Calculated properties

r2SCAN+U predicts that Cr2Ti6O15 in P-1 has an energy above the convex hull of 25 meV/atom and a mass per unit volume of 4.40 g/cm3. r2SCAN with spin–orbit coupling predicts that hole transport in Hg2SnSe4 in I-4 (remark: The undoped crystal's own electrons and holes change the coefficient by 10 μV/K or more up to 10¹⁸ per cm³ at 600 K and up to 10¹⁹ at 900 K, and the second set's often at heavier doping and lower temperature too. Those values, of which some even have their sign reversed, hang on the gap, and on giving electrons and holes the same relaxation time. r2SCAN usually makes a gap too narrow. HSE06 gives these bands a gap of 0.91 eV) has a Seebeck coefficient α for a doping density of 1e+18/cm³ at 600 K of 532 uV/K, a Seebeck coefficient α for a doping density of 1e+19/cm³ at 600 K of 405 uV/K, a Seebeck coefficient α for a doping density of 1e+20/cm³ at 600 K of 230 uV/K and a Seebeck coefficient α for a doping density of 1e+21/cm³ at 600 K of 105 uV/K. r2SCAN+rVV10 gives monoclinic GeP an energy above the convex hull of 0.0 meV/atom, a cohesive energy per atom of 3.82 eV atom⁻¹ and a mass per unit volume of 4.02 g/cm3. Measurements on GeP (tetragonal high-pressure phase (distorted NaCl), quenched, I4mm) find a density of 4.9 g/cm³ (X-ray density). DFT-r2SCAN gives Sc5Al4 in P63/mcm a Sc-3d N(EF) per eV per Sc atom of 1.13 and an Al-3p N(EF) per eV per Al atom of 0.30.